Calculated properties

When the 121Sb Mössbauer spectrum of Rb$_{2}$Sc$_{2}$Sb$_{2}$S (space group I4/mmm) is calculated with r2SCAN+rVV10, the isomer shift against InSb (Sb) is 0.92 mm/s, the quadrupole coupling (Sb) is 1.31 mm/s, the field gradient Vzz (Sb) is -2.98 ×10²¹ V/m² and the field gradient's asymmetry (Sb) is 0.00. We ran GGA-PBEsol on Sc$_{2}$CS (space group R3m) (+2% biaxial strain in the (0001) plane, other dimensions held) and found that its lowest optical phonon at the zone centre (negative if imaginary) is 200.2 cm⁻¹. We ran r²SCAN on the 119Sn Mössbauer spectrum of Y6Au5Sn (space group Cmmm) and found that its isomer shift against CaSnO3 or SnO2 (Sn) is 1.95 mm/s, its quadrupole splitting (Sn) is 0.27 mm/s, its field gradient Vzz (Sn) is -3.25 ×10²¹ V/m² and its field gradient's asymmetry (Sn) is 0.25. We ran r²SCAN on Ti$_{2}$BiAs (space group P6$_{3}$/mmc) and found that its states at the Fermi level per eV per atom of its element (Ti 3d) is 0.72, its states at the Fermi level per eV per atom of its element (Bi 6s) is 0.006, its states at the Fermi level per eV per atom of its element (Bi 6p) is 0.051, its states at the Fermi level per eV per atom of its element (As 4s) is 0.001 and its states at the Fermi level per eV per atom of its element (As 4p) is 0.022. We ran r2SCAN with HSE06's shift on glassy Ge$_{7}$Se$_{68}$S$_{25}$ (remark: a learned potential made the glass; this method failed a lab check: Tauc gap, between like materials) and found that its calculated Tauc gap is 1.678 eV. When CsICl$_{2}$ (space group R-3m) is calculated with r2SCAN+rVV10 shifted to the HSE06 gap, the calculated onset above band gap is 0.35 eV, the onset of direct absorption at 10 per μm is 5.11 eV, the direct absorption at 589 nm is 0.00 per μm and the efficiency of an ideal solar cell 0.5 μm thick by direct absorption is 0.1 %. When Cu$_{3}$ZnSi (space group R-3m) is calculated with r²SCAN, the permittivity at 633 nm (ε1) is -19 and the permittivity at 633 nm (ε2) is 21. When the $\mathrm{Sb_{i}}$ defect in Ga$_{2}$AlSb$_{3}$ (space group I-4m2) is calculated with r2SCAN+rVV10 with HSE06 band edges, the transition level above valence band (0/-1) is 0.77 eV and the transition level below conduction band (0/-1) is 0.41 eV. When Na4Ag2PSb (space group Amm2) is calculated with GGA-PBEsol, the calculated widest gap near the Fermi level is 0.565 eV and the calculated gap between filled and empty levels is 0.565 eV. When electrons in Ba4MgSi2N6 (space group Fddd) is calculated with r2SCAN+SOC, the Seebeck coefficient at 300 K (doping 1e+18 per cm³) is -545 μV/K, the Seebeck coefficient at 300 K (doping 1e+19 per cm³) is -348 μV/K, the Seebeck coefficient at 300 K (doping 1e+20 per cm³) is -161 μV/K and the Seebeck coefficient at 300 K (doping 1e+21 per cm³) is -37 μV/K. When RbScSe$_{4}$ (space group P4/nbm) is calculated with HSE, the calculated least direct gap is 1.60 eV and the calculated band gap with spin-orbit coupling is 0.91 eV. We ran r2SCAN+rVV10 on C$_{2}$H$_{8}$Cl$_{2}$N$_{4}$NiS$_{2}$ (space group Cc) and found that its electron density of states mass is 19 m_e, its effective density of conduction states at 300 K is 2.2e+21 per cm³, its distance to the next conduction band of its spin is 0.00 eV, its distance to the conduction bottom of the other spin is 2.22 eV, its hole mass is 5.0 m_e and its hole density of states mass is 5.1 m_e. When Ba$_{6}$Pt$_{2}$AsI$_{3}$ (space group C2/m) is calculated with r2SCAN+rVV10, the resistivity times mean free path along worst axis is 84.2 ×10⁻¹⁶ Ω m² and the spin polarisation of current is 23 %. When a (100) slab of HgZn$_{3}$S$_{4}$ (space group Pmn2$_{1}$) (HgZnS$_{2}$ termination above S, from the bulk band edges) is calculated with HSE, the surface electron affinity is 4.03 eV. We ran HSE on Mn$_{4}$SbSe$_{8}$ (space group R-3m) and found that its calculated band gap is 0.00 eV. We ran r²SCAN on a (001) slab of CuAlAs$_{4}$ (space group P4$_{1}$) (remark: may be polar) and found that its surface energy is 0.73 J/m2. We ran r²SCAN on Ru2HfGe (space group Fm-3m) and found that its permittivity at 633 nm (ε1) is 24 and its permittivity at 633 nm (ε2) is 20. When Sr$_{2}$HfZrO$_{6}$ (space group Fm-3m) is calculated with r²SCAN, the bulk modulus is 170 GPa. We ran SCAN on CSe$_{2}$ (space group P6$_{3}$/mmc) (at 4 GPa) and found that its density of states within about 0.4 eV of the Fermi level is 0.525 states/eV per atom. We ran r2SCAN+U on LaBi$_{3}$Mn$_{8}$O$_{20}$ (space group Pm) and found that its elastic constant (C44) is 81.8 GPa, its elastic constant (C55) is 69.5 GPa, its elastic constant (C66) is 73.7 GPa, its elastic constant (C15) is -0.3 GPa, its elastic constant (C25) is 0.1 GPa and its elastic constant (C35) is 0.6 GPa. We ran r2SCAN+SOC on CrNiRh6 (space group P4/mmm) and found that its orbital moments (spins along c, Ni) is 0.051 μB and its orbital moments (spins along a, Ni) is 0.053 μB. When MgZn$_{2}$TeO$_{6}$ (space group C2/c) is calculated with r²SCAN, the elastic constant (C11) is 222 GPa, the elastic constant (C12) is 101 GPa, the elastic constant (C13) is 99.4 GPa, the elastic constant (C22) is 256 GPa, the elastic constant (C23) is 94.9 GPa and the elastic constant (C33) is 255 GPa. We ran SCAN on Sc$_{4}$NiIn$_{3}$ (space group P4/mmm) (spins ferromagnetic) and found that its magnetic moment is 0.10 μB/atom. When a (110) slab of Ca$_{2}$LaCu$_{4}$Ga$_{2}$ (space group C2/m) (7.8 Å film) is calculated with HSE12, the calculated band gap is 0.00 eV. We ran r²SCAN on MgPd$_{2}$F$_{8}$ (space group C2/m) and found that its energy above hull is 79 meV/atom, its cohesive energy is 3.59 eV/atom and its density is 4.77 g/cm³. We ran HSE on MgZnGeO4 (space group Imma) and found that its calculated least direct gap is 4.03 eV and its calculated band gap with spin-orbit coupling is 4.03 eV. We ran r²SCAN on Zr$_{3}$SiO$_{8}$ (space group I-42m) and found that its depth of the self-trapped electron's level is 1.38 eV, its electron self-trapping energy is 0.57 eV and its depth of the level of an electron self-trapped on Zr is 1.38 eV. We ran r2SCAN+rVV10 on TaSbF$_{10}$ (space group P-1) and found that its mean on site force constant (Ta) is 790 N/m, its mean on site force constant (Sb) is 802 N/m and its mean on site force constant (F) is 181 N/m. We ran r2SCAN+rVV10 on C$_{4}$H$_{4}$N$_{6}$S$_{4}$Zn (space group P2$_{1}$2$_{1}$2$_{1}$) and found that its elastic constant (C11) is 27.9 GPa, its elastic constant (C12) is 10.9 GPa, its elastic constant (C13) is 13.3 GPa, its elastic constant (C22) is 28.8 GPa, its elastic constant (C23) is 11.2 GPa and its elastic constant (C33) is 34.4 GPa. When Ba$_{2}$SSe (space group P4/mmm) is calculated with r²SCAN, the volume is 35.0 Å³/atom. We ran r2SCAN+SOC on holes in KC$_{3}$O$_{5}$N$_{4}$H (space group P-1) (remark: The holes are so heavy that they may hop rather than move in bands, which the calculation assumes) and found that its Seebeck coefficient at 300 K (doping 1e+18 per cm³) is 774 μV/K, its Seebeck coefficient at 300 K (doping 1e+19 per cm³) is 575 μV/K, its Seebeck coefficient at 300 K (doping 1e+20 per cm³) is 376 μV/K and its Seebeck coefficient at 300 K (doping 1e+21 per cm³) is 173 μV/K. We ran GGA-PBEsol on V6CrGe (space group Pm-3) (at 3 GPa) and found that its volume is 12.6 Å³/atom.